Calculated properties

| Crystal | Space group | System | Theory | Remark | Result | measured |
|---|---|---|---|---|---|---|
| alpha-V₂O₅ | Pmmn, #59 | evaluated at temperature T = 300 K | r2SCAN+rVV10 | - | median mean free path of heat-carrying phonons 16 nm; median heat-carrier speed 3.3 km s⁻¹; median lifetime of heat-carrying phonons 5.0 ps | - |
| CsSmCdSe₃ | Cmcm, #63 | geometry: r2SCAN-rVV10 | r2SCAN0 | 4f levels left out | computed lowest direct bandgap 4.01 eV | band gap = 2.47 eV (single crystal, (010) face) |